Computed values

We ran HSE on NiAs-type PtBi and found that its cell volume V is 91.01 Å³, its number of atoms in the cell is 4 and its volume per atom is 22.75 Å³.

We ran PET-OMat-S (machine-learned potential) on trigonal Co$_2$NiSi$_6$ [No. 164] and found that its unit cell volume (9 atoms) is 116.0 Å³.

When tetragonal CsBaClBr$_2$ [No. 123] is calculated with GGA-PBE, the unit cell volume (Z = 1) is 242.7 Å³ and the volume per atom is 48.54 Å³.

We ran r2SCAN+rVV10 on HgP [C2/m] and found that its volume of the unit cell is 189.2 Å³ and its number of atoms in the cell is 8.

We ran EAM (force field) on Pd2Ag2Al [I4/mmm] (remark: doubtful: it relaxed to a cell whose proportions differ from the given one's by over 8%) and found that its unit-cell volume (Z = 2) is 159.3 Å³.

When rhombohedral CaY$_3$Al$_8$ [No. 160] is calculated with r²SCAN, the cell volume (hexagonal axes) is 734.0 Å³, the number of formula units Z is 3 and the volume per atom is 20.39 Å³.

We ran PET-OMat-S (machine-learned potential) on UFeAl [P-62m] and found that its cell volume (Z = 3) is 147.4 Å³.

When Ge3SnO8 [Immm] is calculated with rigid-ion Morse (force field), the unit-cell volume is 240.8 Å³ and the number of formula units Z is 2.

When PtPdV6Si4 [Pm] is calculated with r²SCAN, the unit cell volume (12 atoms) is 160.5 Å³.

When rhombohedral LaIr$_3$ [No. 166] is calculated with GGA-PBEsol, the unit-cell volume (hexagonal axes, Z = 9) is 653.3 Å³.

When monoclinic HfTaSi$_4$ [No. 12] is calculated with GGA-PBEsol, the unit cell volume (Z = 4) is 368.4 Å³.

When orthorhombic InVO$_4$ is calculated with GGA-PBEsol, the volume of the unit cell (24 atoms) is 326.2 Å³.